Computed values

Cd2Zn4SeTe5 (P3m1, trigonal) was studied in DFT (PBEsol), where its cell volume (Z = 1) equals 347.3 Å³.
Ba5Ga5Ge (P-6m2, hexagonal) was studied in PET-OMAD-S (machine-learned potential), where its cell volume (11 atoms) equals 316.6 Å³.
Within r2SCAN meta-GGA, La3TiAl2O9 (P-3m1, trigonal) is found to have a cell volume of 169.8 Å³ and a number of formula units Z of 1.
Within PET-OMAD-S (machine-learned potential), MoRh (R-3m, rhombohedral) is found to have a cell volume (hexagonal axes, 6 atoms) of 85.87 Å³ and a volume per atom of 14.31 Å³.